DFT results

formula & space group & functional & result \\
\hline
Ca$_3$PI$_3$ & Pm$\bar{3}$m, No. 221 & HSE06 & theoretical minimum direct band gap 2.10 eV \\
KH2SCl & Pmma & HSE06 & theoretical minimum direct band gap 5.70 eV \\
CuSbCl & P$\bar{3}$m1, No. 164 & HSE06 & theoretical minimum direct band gap 1.73 eV \\
orthorhombic yttrium monoaluminate & - & HSE06 & theoretical minimum direct band gap 7.36 eV \\
PaOF$_3$ & Immm, No. 71 & HSE06 & theoretical minimum direct band gap 4.58 eV \\
Sr$_2$CuPdO$_4$ & P2$_1$/m, No. 11 & r2SCAN & theoretical minimum direct band gap 0.93 eV \\
RuP$_8$ & C2/m, No. 12 & r2SCANh & theoretical minimum direct band gap 0.77 eV; crystallographic density D$_x$ 3.65 g/cm3 \\
PbAlF$_5$ & P4/nmm, No. 129 & HSE06 & theoretical minimum direct band gap 6.24 eV \\
Cs2In3 & I4/mmm & HSE06 & theoretical minimum direct band gap 0.29 eV \\
α-LiMgP & - & r2SCAN & theoretical minimum direct band gap 3.01 eV \\
SrCeN$_2$ & R$\bar{3}$m, No. 166 & HSE06 & theoretical minimum direct band gap 2.12 eV \\
Sr$_2$H$_3$I & P$\bar{3}$m1, No. 164 & HSE06 & theoretical minimum direct band gap 3.60 eV \\
Rb$_2$KMoF$_6$ & Fm$\bar{3}$m, No. 225 & HSE06 & theoretical minimum direct band gap 3.88 eV \\
GaTeCl & Pnnm, No. 58 & HSE06 & theoretical minimum direct band gap 3.16 eV \\
Lu4O5S & P-3m1 & PBE & theoretical minimum direct band gap 3.12 eV \\
GaBr3Cl6 & R32 & HSE06 & theoretical minimum direct band gap 2.80 eV \\